Calculated properties

According to PBE, SnC3O8 (C2) has a volume of the conventional unit cell (24 atoms) of 238.3 Å³.
According to r²SCAN+rVV10, K2SnBr6 (P4/mnc) has a volume of the conventional unit cell (Z = 2) of 571.7 Å³ and a volume per atom of 31.76 Å³.
At the LDA level, HfSSe (P63mc) shows a volume of the conventional unit cell (Z = 2) of 134.5 Å³.
According to HSE06+D3, LiGaI4 (P21/c) has a volume of the conventional unit cell (24 atoms) of 810.2 Å³ and a volume per atom of 33.76 Å³.